Computed values

## Sc2PSe (Pmmn), on the lattice of Sc2AsSe
HSE06 results
Debye temperature from elastic wave velocities: 451.6 K